Computed values

Task: estimate the r²SCAN result for iron-niobium-gallium-boron amorphous alloy (56 at.% Fe, 20 at.% Nb, 11 at.% Ga and 13 at.% B) (remark: a learned potential made the glass; this method failed its lab check).
Answer: vibrational thermal conductivity at 300 K 0.74 W/(m K)

Task: estimate the r2SCAN+rVV10 result for monoclinic La4Y3S8 in C2/m (remark: metallic, and in good metals electrons carry most of the heat).
Answer: bulk over shear modulus 1.77, longitudinal sound speed 5.31 km/s, transverse sound speed 3.01 km/s, mean sound speed 3.35 km/s, Debye temperature 343 K and minimum lattice thermal conductivity 0.74 W/(m K)

Task: estimate the r2SCAN+rVV10 result for amorphous Ga18Te82.
Answer: density 5.520 g/cm³, Young's modulus 20.748 GPa, mean coordination 2.707, mean bond length 2.742 Å and formation energy -0.068 eV/atom

Q: What does r²SCAN give for rhombohedral Ni3Zn2P in R-3m?
A: The formation energy is -0.3 eV per atom.

Q: What does SevenNet-0 (machine-learned potential) give for Ti2CoPtSi2 in R3m (remark: doubtful: it relaxed to a cell whose proportions differ from the given one's by over 8%)?
A: The elastic constant C11 is 225.5 GPa, the elastic constant C12 is 128.7 GPa, the elastic constant C13 is 135.7 GPa, the elastic constant C33 is 154.9 GPa and the elastic constant C44 is -48.58 GPa.

Task: estimate the r²SCAN result for monoclinic La3Pd7P4 in C2/m.
Answer: interband ε2 (0.5 eV) 35, interband ε2 (0.75 eV) 24, interband ε2 (1 eV) 24, interband ε2 (1.25 eV) 18, interband ε2 (1.5 eV) 16 and interband ε2 (2 eV) 17

Task: estimate the r²SCAN result for cubic NbMnFeGa in F-43m.
Answer: wavelength (dip in reflectance) 720 nm and reflectance (dip in reflectance) 48 %

Task: estimate the r2SCAN+rVV10 result for L12 ZrRh3.
Answer: density of states within about 0.2 eV of the Fermi level 0.816 states/eV per atom and mean Fermi velocity 4.638 10⁵ m/s

Q: What does r²SCAN give for KPrF4 in Pnma?
A: The hydrostatic bulk modulus is 61.7 GPa.

Q: What does GGA-PBEsol give for orthorhombic RuCu3 in Pmmm?
A: The bulk modulus is 201 GPa.

Q: What does r2SCAN+rVV10 give for NbSe2Cl2 in P-1?
A: The electron mass (at 22° from a) is 0.60 m_e, the electron mass (at 6° from c) is 5.8 m_e and the electron mass (at 6° from the normal to the ac plane) is 7.3 m_e.

Task: estimate the r2SCAN+rVV10 with HSE06 band edges result for Se vacancy in GaSe in C2/m (site 4i at 0.34 0 0.94) (remark: further charges may be stable).
Answer: zero phonon line (hole capture at charge -1) 1.50 eV, relaxation energy (hole capture at charge -1) 0.41 eV, mean phonon energy (hole capture at charge -1) 18 meV, lower bound on the Huang Rhys factor (hole capture at charge -1) 23.1, classical barrier to nonradiative capture (hole capture at charge -1) 0.73 eV and emission peak if radiative (hole capture at charge -1) 1.09 eV

Q: What does HSE06+BSE give for double perovskite strontium aluminum niobate?
A: The binding energy of the lowest direct exciton is 0.756 eV and the refractive index at 589 nm with excitons is 2.202.

Task: estimate the r²SCAN result for monoclinic WMn3Al4Si4 in C2.
Answer: density 6.04 g/cm³, energy above competing phases 80 meV/atom, cohesive energy 4.45 eV/atom and states at Fermi level 0.32 per eV per atom

Q: What does r2SCAN+D3(BJ) give for Cu2C4N2H4IBr in P1 (remark: doubtful: two programs disagree under rVV10)?
A: The electron effective mass is 2.25 electron masses.

Task: estimate the strained cells' stresses (r2SCAN) result for tetragonal CdZn4Se4S in I-4 (temperature: 600, bands: hse06, carriers: electrons, doping: 19).
Answer: longitudinal modulus, as AMSET was given it 100 GPa

Task: estimate the r²SCAN result for ZrNiZn in P-62m.
Answer: unscreened plasma energy of free electrons 3.75 eV, least unscreened plasma energy over polarisations 3.18 eV, lowest plasmon 15.04 eV, sunlight absorbed by an opaque piece 41 %, daylight through a 10 nm film 16 % and width of hyperbolic range 0.00 eV

Q: What does MN12-SX give for tetragonal GeSi5C6 in P-4m2?
A: The calculated smallest direct gap is 2.390 eV.

Task: estimate the HSE result for triclinic C8H3B2Br4MnO3 in P-1.
Answer: calculated least direct gap 3.92 eV and calculated band gap with spin-orbit coupling 3.88 eV

Q: What does r²SCAN give for tetragonal Ni6SnSi in P4/mmm?
A: The colour CIELAB (L*) is 86, the colour CIELAB (a*) is -1, the colour CIELAB (b*) is 10 and the colour CIELAB (C*) is 10.

Task: estimate the r²SCAN result for tetragonal La2MgRh3P4 in P-4m2.
Answer: nearest neighbours (Rh–P) 2.35 Å, nearest neighbours (Mg–P) 2.56 Å and nearest neighbours (La–P) 3.15 Å

Task: estimate the r²SCAN result for orthorhombic VRuSi in Pnma.
Answer: bulk modulus 202 GPa

Q: What does r²SCAN give for monoclinic Sc2AlGe in P2_1/m?
A: The plasma frequency is 3.18 eV, the rms Fermi velocity is 3.58 ×10⁵ m/s, the resistivity times mean free path is 18.1 ×10⁻¹⁶ Ω m², the lowest plasma frequency is 1.85 eV, the highest plasma frequency is 4.47 eV and the resistivity times mean free path along best axis is 9.51 ×10⁻¹⁶ Ω m².

Q: What does r²SCAN give for tetragonal Cd3Pt4Li in I4/mmm (remark: without LO-TO splitting)?
A: The highest zone-center phonon is 348 cm⁻¹.